According to PBEsol, Zn4Se3O in P-43m has a unit cell volume (Z = 1) of 154.6 Å³.
According to r2SCAN+rVV10, Cs in Fm-3m has a unit cell volume of 473.7 Å³, a number of atoms in the cell of 4 and a volume per atom of 118.4 Å³.
At the HSE06 level, Mg13Co3O16 in Pm-3m, No. 221 shows a unit cell volume of 597.1 Å³ and a number of formula units Z of 2.
At the PBEsol level, Be4GeSn in R-3m, No. 166 shows a unit cell volume (hexagonal axes) of 256.7 Å³ and a number of formula units Z of 3.
At the r2SCAN level, V3B4 in Immm, No. 71 shows a unit cell volume of 118.1 Å³ and a number of atoms in the cell of 14.
According to PBEsol, Sn3SiO8 in C2/m has a unit cell volume of 264.0 Å³ and a number of atoms in the cell of 24.
According to r2SCAN, NbTa4Mo in P3m1, No. 156 has a unit cell volume of 105.4 Å³ and a number of formula units Z of 1.
At the r2SCAN level, Co5Ni6Rh in Cmmm, No. 65 shows a unit cell volume (24 atoms) of 263.3 Å³ and a volume per atom of 10.97 Å³.
At the PET-OMAD-S (machine-learned potential) level, Hg2TeS in P4/mmm shows a unit cell volume of 95.67 Å³, a number of formula units Z of 1 and a volume per atom of 23.92 Å³.
At the LDA level, C15 SrRh2 shows a unit cell volume of 433.3 Å³ and a number of formula units Z of 8.
At the HSE06 level, Ga4SnSb2Te in Fmm2, No. 42 shows a unit cell volume of 2835 Å³ and a number of formula units Z of 12.
According to r2SCAN, W2AlB2 in P42/nmc, No. 137 has a unit cell volume (20 atoms) of 221.2 Å³.
According to rev-vdW-DF2, K2GeBr6 in P-3m1 has a unit cell volume of 282.5 Å³ and a number of atoms in the cell of 9.
According to r2SCAN, CuInSeS in I212121 has a unit cell volume of 365.3 Å³ and a number of atoms in the cell of 16.
At the rev-vdW-DF2 level, phosphorus(V) fluoride (PF5) in P4/n, No. 85 shows a unit cell volume of 153.5 Å³, a number of formula units Z of 2 and a volume per atom of 12.80 Å³.
At the rigid-ion Morse (force field) level, rock-salt SrO in Fm-3m shows a unit cell volume of 136.2 Å³, a number of atoms in the cell of 8 and a volume per atom of 17.03 Å³.
At the HSE12s level, Hf4Zr2GaBi2 in Amm2, No. 38 shows a unit cell volume (Z = 2) of 400.2 Å³.
At the r2SCAN+D4 level, α-magnesium dichloride in R-3m, No. 166 shows a unit cell volume (hexagonal axes) of 200.3 Å³, a number of formula units Z of 3 and a volume per atom of 22.26 Å³.
At the HSEsol level, Ca4CdO5 in C2/m, No. 12 shows a unit cell volume of 528.4 Å³ and a number of formula units Z of 4.
According to r2SCAN, CaMg2Zr3N6 in R3m, No. 160 has a unit cell volume (hexagonal axes, Z = 3) of 466.2 Å³.
According to PBE+D3(BJ), Mo2ReS6 in Cm, No. 8 has a unit cell volume of 305.8 Å³, a number of formula units Z of 2 and a volume per atom of 16.99 Å³.
At the HSE12 level, Au3Cu2 in Immm, No. 71 shows a unit cell volume of 154.1 Å³ and a number of atoms in the cell of 10.
According to r2SCAN+U, kagome-staircase manganese(II) orthovanadate has a unit cell volume of 618.8 Å³, a number of atoms in the cell of 52 and a volume per atom of 11.90 Å³.
At the rigid-ion Morse (force field) level, BaSrTi2O6 in Fm-3m shows a unit cell volume (40 atoms) of 498.5 Å³ and a volume per atom of 12.46 Å³.